Simulation summary

compound, space group, method, formation energy referenced to the Fm-3m phases of MgO and ZnO [meV/atom]
MgZnO2, P4/mmm, LDA, -9.257